| crystal | symmetry | method | AlAs–AlP mixing energy (P63mc endmembers as reference) [meV atom⁻¹] |
|---|---|---|---|
| Al2AsP | Pmc21 | SevenNet-l3i5 (machine-learned potential) | -0.912 |